r²SCAN+rVV10 with HSE06 band edges run on P63/mmc Ru(0001) on P42/nmc ZrO2(101) (remark: this method failed a lab check: a barrier's change between two metals on one substrate) finished: ΦBn = 1.90 eV, ΦBp = 3.79 eV
r²SCAN with HSE06 band edges run on PtAl2 on AlN(0001) (remark: this method failed its lab check) finished: ΦBn = 2.93 eV, ΦBp = 2.68 eV
r²SCAN+rVV10 with HSE06 band edges run on V₃Ge(100)/Ba₂OTe(001) (remark: this method failed a lab check: a barrier's change between two metals on one substrate) finished: ΦBn = 0.22 eV, ΦBp = 2.19 eV
r²SCAN with HSE06 band edges run on Ni on InGaP2(001) (remark: this method failed a lab check: a barrier's change between two contacts on one III–V crystal; this method failed a lab check: a barrier's change between two nitrides or other such compounds on Si or Ge) finished: ΦBn = 0.78 eV, ΦBp = 0.95 eV